Simulation summary

At the r2SCAN level, type-d potassium copper trifluoride shows a total spin moment per formula unit of 0.00 μB.
At the r2SCAN level, TiZrPr$_2$As$_2$ (P$\bar{4}$m2) (remark: 4f moments left out) shows a total spin moment per formula unit of 0.25 μB.
At the PBEsol level, Al$_4$CuLaSi$_2$ (P4/mmm) shows a total spin moment per formula unit of 0.00 μB.
According to r2SCAN, Nb$_2$CrO$_3$ (P4/mmm) has a total spin moment per formula unit of 0.00 μB.
According to r2SCAN, Cu$_2$IrMn (I4/mmm) (remark: another spin order may be lower) has a total spin moment per formula unit of 4.14 μB.
According to optB86b-vdW, Mn$_6$Ta$_3$ZrHf$_2$ (Cmmm) (remark: another spin order may be lower) has a total spin moment per formula unit of 1.09 μB.
According to rev-vdW-DF2, GaBS2 (P3m1) has a total spin moment per formula unit of 0.00 μB.
At the r2SCAN level, CdCu$_2$GeSeS$_3$ (Cm) shows a total spin moment per formula unit of 0.00 μB.
According to HSE06, AlTaO$_4$ (aluminium tantalate) (P2/c) has a total spin moment per formula unit of 0.00 μB.
At the r2SCAN+U level, CuBaCsO$_2$ (Pnma) shows a total spin moment per formula unit of 0.00 μB.
At the r2SCAN level, Al$_3$TiZr$_2$ (R$\bar{3}$m) shows a total spin moment per formula unit of 0.00 μB.
According to r2SCAN, IrRa$_3$LiO$_6$ (C2/c) has a total spin moment per formula unit of 0.00 μB.
At the r2SCAN level, SnAu$_2$Y$_2$ (P4/mbm) shows a total spin moment per formula unit of 0.00 μB.
According to r2SCAN, AuKP (P6$_3$/mmc) has a total spin moment per formula unit of 0.26 μB.
According to HSE06, SrGeF$_6$ (strontium hexafluorogermanate) (R$\bar{3}$m) has a total spin moment per formula unit of 0.00 μB.
At the PBE+D3(BJ) level, VSe$_2$ (vanadium(IV) selenide) (P$\bar{3}$m1) shows a total spin moment per formula unit of 0.49 μB.